[TM] MgTl2HfTe4 (I-42m): unit cell volume (Z = 2) = 511.0 Å³
[r²SCAN] HgS (P63mc): unit cell volume = 312.7 Å³, number of atoms in the cell = 12
[LDA] SrCd5 (P6/mmm): unit cell volume = 135.2 Å³, number of atoms in the cell = 6
[r2SCAN+rVV10] Co2Ge3 (C2/c): unit cell volume = 289.8 Å³, number of atoms in the cell = 20
[optB88-vdW] MgAg2 (Cmcm): unit cell volume = 220.6 Å³, number of atoms in the cell = 12
[MACE-MPA-0 (machine-learned potential)] AgAuPbO2 (C2/c): unit cell volume = 371.5 Å³, number of atoms in the cell = 20
[CHGNet 0.3.0 (machine-learned potential)] HfZrTi2O8 (C222): unit cell volume (24 atoms) = 315.0 Å³, volume per atom = 13.13 Å³
[r²SCAN] BaB5O7F3 (Cmc21): unit cell volume = 761.0 Å³, number of formula units Z = 4, volume per atom = 11.89 Å³
[rev-vdW-DF2] Nb5Si (Cmmm): unit cell volume (12 atoms) = 205.4 Å³
[r²SCAN] Rh3CoRu4 (P2/m): unit cell volume = 107.0 Å³, number of atoms in the cell = 8
[r2SCAN+rVV10] RhTeI (P3m1): unit cell volume (Z = 1) = 83.25 Å³
[rev-vdW-DF2] In2IClBr4 (P1): unit cell volume = 263.7 Å³, number of atoms in the cell = 8
[GGA-PBEsol] Hf2ZrO6 (P-3m1): unit cell volume = 95.78 Å³, number of atoms in the cell = 9
[PET-MAD-S 1.6 (machine-learned potential)] Ag2CdGeS2TeSe (P1): unit cell volume (8 atoms) = 205.4 Å³
[RPBE] CsBa2SnS4Cl (P21/c): unit cell volume (Z = 4) = 1239 Å³, volume per atom = 34.41 Å³
[r²SCAN] W3GaC2 (P63/mmc): unit cell volume (Z = 2) = 148.7 Å³